Simulation summary

## NbZrCN (space group R3m)
PBE results
unit cell volume (hexagonal axes, Z = 3): 141.3 Å³